DFT results

With AM05, we obtain for In3GaAs4 (P-4m2) (+1.5% biaxial strain in the (110) plane) a volume of 27.4 Å³ per atom. With G0W0@r²SCAN, we obtain for LaGeBi (No. 63) a lifetime of electrons at 2 eV by G0W0 of 27.7 fs, an inelastic mean free path of electrons at 2 eV by G0W0 of 3.0 nm, an inelastic mean free path of electrons at 5 eV by G0W0 of 0.6 nm, a lifetime of holes at 2 eV by G0W0 of 8.5 fs and an inelastic mean free path of holes at 2 eV by G0W0 of 3.4 nm. With HSE06 + spin-orbit coupling, we obtain for free holes in bismuth selenide (No. 12) a Seebeck coefficient at 300 K (doping 1e+18 per cm³) of 510 μV/K, a Seebeck coefficient at 300 K (doping 1e+19 per cm³) of 317 μV/K, a Seebeck coefficient at 300 K (doping 1e+20 per cm³) of 149 μV/K and a Seebeck coefficient at 300 K (doping 1e+21 per cm³) of 50 μV/K. Calculations on Ca2CoWO6 (P21/c) with r²SCAN+U and HSE06 yield a static dielectric constant of 19.7. With r²SCAN, we obtain for amorphous La43Si43Y14 oxide (remark: a learned potential made the glass) a formation energy of -3.429 eV/atom. With PET-OMat-S (machine-learned potential), we obtain for Al$_2$Ir (No. 12) a shear modulus (Hill average) of 59.48 GPa, a Young's modulus (Hill average) of 151.7 GPa, a Poisson's ratio (Hill average) of 0.275, a longitudinal speed of sound in a polycrystal of 4.580 km/s, a transverse speed of sound in a polycrystal of 2.550 km/s and an elastic Debye temperature of 343.6 K. With PBEsol, we obtain for the point defect W$_\text{Nb}$ (site 2 of 2) in a sheet of Nb$_2$Mo$_3$Se$_{10}$ (1/4 substitution) a lattice constant a of 3.315 Å, a lattice constant b of 14.43 Å, a height between the outermost atoms of 3.437 Å, a mean distance from the doped site to its 6 nearest neighbours of 2.527 Å and a change in area per atom of -1.040 %. With r²SCAN, we obtain for SrSn$_5$ (No. 71) a unscreened plasma energy of free electrons of 6.04 eV, a least unscreened plasma energy over polarisations of 3.82 eV, a lowest plasmon of 12.84 eV, a plasmonic quality −ε1/ε2 at 633 nm of 0.96, a sunlight absorbed by an opaque piece of 25 % and a daylight through a 10 nm film of 21 %. Calculations on the a-ZrO$_2$–Ta$_3$Ni interface with r²SCAN with HSE06 band edges (remark: a learned potential made the glass; doubtful) yield a hole barrier of 4.00 eV. Calculations on weberite-type Na$_2$NiInF$_7$ (No. 62) with r²SCAN+U yield a mean Bader charge (Na) of 0.91 e, a mean Bader charge (Ni) of 1.50 e, a mean Bader charge (In) of 2.20 e and a mean Bader charge (F) of -0.79 e. With r²SCAN, we obtain for La(OH)$_2$F (No. 11) a mean Bader basin volume (La) of 17.3 Å³, a mean Bader basin volume (O) of 14.8 Å³, a mean Bader basin volume (H) of 3.6 Å³ and a mean Bader basin volume (F) of 14.6 Å³. Calculations on RuSi$_2$ (No. 64) with r²SCAN yield a shear modulus of 123 GPa and a Young's modulus of 306 GPa. With r²SCAN, we obtain for ScCoPtGa (F-43m) a colour CIELAB (L*) of 75, a colour CIELAB (a*) of -3, a colour CIELAB (b*) of 2 and a colour CIELAB (C*) of 4. Calculations on the point defect F$_\text{S}$ in Ba$_2$TiS$_4$ (No. 11) (Wyckoff position 4f (-0.01, 0.01, 0.72), growth conditions most favorable for the defect) with r²SCAN+rVV10 with HSE06 band edges (remark: further charges may be stable) yield a formation energy with Fermi level in mid gap of 0.89 eV. Calculations on Cl on O's site in SrBi2O4 (C2/m) (site 4i at 0.21 0 0.85, in the growth that favours it most) with r²SCAN+rVV10 with HSE06 band edges (remark: further charges may be stable) yield a formation energy with Fermi level at valence band top (charge +1) of -0.57 eV, a formation energy with Fermi level at valence band top (charge 0) of 2.56 eV and a formation energy with Fermi level at valence band top (charge -1) of 5.57 eV. With r²SCAN with HSE06 band edges, we obtain for the point defect F$_\text{O}$ in strontium titanate (No. 99) (Wyckoff site 1b, x = 0.5, y = 0.5, z = 0.02, growth conditions minimizing the defect formation energy) (remark: By its imaginary polar vibration the perfect crystal would distort at 0 K, and these numbers are for the undistorted form) a formation energy with Fermi level in mid gap of -1.51 eV.